DFT results

## TaSbO₅ (space group C2/c), temperature: 300
Boltzmann equation in PET-MAD, on a structure that the potential relaxed and DFT didn't results
mean phonon thermal conductivity κph at 300 K from the Peierls-Boltzmann equation with a learned interatomic potential: 5.70 W/(m·K)
lattice thermal conductivity along the most conductive direction at 300 K from the Boltzmann transport equation with a machine-learned potential: 11.65 W/(m·K)
MLIP-BTE phonon thermal conductivity at 300 K, minimised over all directions: 2.06 W/(m·K)
κL,max/κL,min at 300 K (MLIP, BTE): 5.65
isotopically pure mean κL at 300 K (MLIP, BTE): 5.70 W/(m·K)
average phonon linewidth as a percentage of frequency at 300 K from a BTE calculation with a machine learning potential (MLP): 4.70 %

## bismuth triborate (space group P2₁/c), temperature: 300
Boltzmann equation in PET-MAD, on a structure that the potential relaxed and DFT didn't results
mean phonon thermal conductivity κph at 300 K from the Peierls-Boltzmann equation with a learned interatomic potential: 2.07 W/(m·K)
lattice thermal conductivity along the most conductive direction at 300 K from the Boltzmann transport equation with a machine-learned potential: 2.56 W/(m·K)
MLIP-BTE phonon thermal conductivity at 300 K, minimised over all directions: 1.49 W/(m·K)
κL,max/κL,min at 300 K (MLIP, BTE): 1.71
isotopically pure mean κL at 300 K (MLIP, BTE): 2.10 W/(m·K)
average phonon linewidth as a percentage of frequency at 300 K from a BTE calculation with a machine learning potential (MLP): 2.03 %